First-principles data

* SrCaAg10 (space group Pmmm): r²SCAN volume of the conventional unit cell (12 atoms) 254.2 Å³
* Pb₄GeSn₃ (space group Amm2): r2SCAN+rVV10 volume of the conventional unit cell 579.3 Å³, number of formula units Z 2
* InGaPSb (space group Pmm2): GGA-PBEsol volume of the conventional unit cell 107.4 Å³, number of formula units Z 1
* RbAgCeF₆ (space group P312): r²SCAN volume of the conventional unit cell 192.3 Å³, number of formula units Z 1, volume per atom 21.37 Å³
* NbHf₂SiC₄ (space group P3m1): r²SCAN volume of the conventional unit cell 112.4 Å³, number of formula units Z 1, volume per atom 14.05 Å³
* Ti₃S₃SeTe₂ (space group P31m): HSE06+D3(BJ) volume of the conventional unit cell 185.8 Å³, number of formula units Z 1
* Li2HgSiSe4 (space group I-42m): HSE volume of the conventional unit cell (Z = 2) 383.8 Å³
* NbWMo₂ (space group Fm3̄m): GGA-PBE volume of the conventional unit cell (Z = 4) 263.1 Å³